- CaIrGa4 (space group Pmma): isotropic Eliashberg theory in r2SCAN Tc (iso. Eliashberg, r2SCAN) 0.1 K
- La4Si2I3 (space group P-3m1): isotropic Eliashberg theory in r2SCAN Tc (iso. Eliashberg, r2SCAN) 0.0 K